Simulation summary

Rb2LiSbS4 (Fddd) | r2SCAN+rVV10 | band centre from the valence band top (filled shells, S 3p): -1.48 eV
CsLiPaTe3 (P2_1/m) | r2SCAN+rVV10 | band centre from the valence band top (filled shells, Te 5s): -10.73 eV | electrons per atom (filled shells, Te 5p): 4.6 | band centre from the valence band top (filled shells, Te 5p): -2.24 eV
K6PbI8 (Fm-3m) | r2SCAN+rVV10 | band centre from the valence band top (filled shells, I 5p): -0.98 eV
FrNpTe2 (P6_3/mmc) | r2SCAN+rVV10 | band centre from the valence band top (filled shells, Te 5p): -2.30 eV
LiAg2LaCl6 (R3) | r2SCAN+rVV10 | band centre from the valence band top (filled shells, Cl 3p): -2.71 eV
Gd2TeSe2 (Immm) | r2SCAN+rVV10 | band centre from the valence band top (filled shells, Te 5p): -1.30 eV | electrons per atom (filled shells, Se 4p): 4.6 | band centre from the valence band top (filled shells, Se 4p): -2.01 eV
La3BeTiS7 (P6_3) | DFT-r2SCAN | band centre from the valence band top (filled shells, S 3p): -3.33 eV
CsScP2Se4S3 (C2) | r2SCAN+rVV10 | band centre from the valence band top (filled shells, Se 4p): -1.82 eV | electrons per atom (filled shells, S 3p): 4.6 | band centre from the valence band top (filled shells, S 3p): -2.61 eV
Pb2CdCl6 (Pnnm) | r2SCAN+rVV10 | band centre from the valence band top (filled shells, Cl 3p): -2.00 eV
TlCuSbBr6 (C2) | r2SCAN+U+rVV10 | band centre from the valence band top (filled shells, Sb 5s): -7.65 eV | electrons per atom (filled shells, Sb 5p): 2.1 | electrons per atom (filled shells, Br 4p): 5.4 | band centre from the valence band top (filled shells, Br 4p): -2.22 eV
In2SeS2 (I41md) | r2SCAN+rVV10 | band centre from the valence band top (filled shells, S 3p): -2.17 eV
KCrP2Se2S5 (C2) | r2SCAN+rVV10 | band centre from the valence band top (filled shells, Se 4p): -2.05 eV | electrons per atom (filled shells, S 3p): 4.6 | band centre from the valence band top (filled shells, S 3p): -2.83 eV